When Rb₃NaAg₂Sb₂ (Pm, monoclinic) is calculated with r²SCAN+rVV10, the EFG tensor eigenvalue V_zz for Na is 0.51 ×10²¹ V/m², the asymmetry parameter of the electric field gradient at Na is 0.02, the modulus of the sodium nuclear quadrupole coupling e²Qq/h is 1.29 MHz, the max. NQR freq. (Na) is 0.647 MHz, the EFG tensor eigenvalue V_zz for Ag is -18.8 ×10²¹ V/m² and the asymmetry parameter of the electric field gradient at Ag is 0.21.
We ran DFT-LDA on SnHfSi₂O₈ (C2/m, monoclinic) and found that its formation energy per atom is -2.89 eV/atom.
When Au₃In₂GaO₆ (C2/m, monoclinic) is calculated with r2SCAN meta-GGA, the formation energy per atom is -1.21 eV/atom.
When Hf₀.₆Y₀.₃₄Si₀.₀₆O₁.₈₃ glass is calculated with r²SCAN+rVV10 (remark: a learned potential made the glass), the Born effective charge averaged over Hf atoms is 4.84 e, the Born effective charge averaged over O atoms is -2.42 e, the Born effective charge averaged over Si atoms is 3.40 e and the Born effective charge averaged over Y atoms is 3.87 e.
We ran r²SCAN+U on Ho₂NiB₄O₁₀ (P2₁/c, monoclinic) and found that its specific heat c_v at 298 K is 0.419 J/(g K).
We ran HSE06 hybrid DFT on KZnPuSe₃ (Cmcm, orthorhombic) and found that its computed bandgap energy is 2.04 eV.
When RbGd₃F₁₀ (P6₃mc, hexagonal) (at 300 kelvin) is calculated with r2SCAN meta-GGA, the phonon thermal conductivity is 1.6 W/(m·K), the κ_L (isotopically pure) is 1.6 W/(m·K), the lattice thermal conductivity κ_L for 100 nm grains is 1.3 W/(m·K), the lattice component of thermal diffusivity is 0.64 mm²/s, the isochoric heat capacity Cv is 2.51 MJ/(m³ K) and the heat-capacity-weighted phonon–phonon linewidth in per cent of frequency is 3.7.
When CaZr₂F₁₀ (C2/c, monoclinic) is calculated with r2SCAN meta-GGA, the electron effective mass in a direction tilted 5 degrees from the a axis is 2.1 m₀ and the electron effective mass m_e* at 5° from the (001) normal is 4.4 m₀.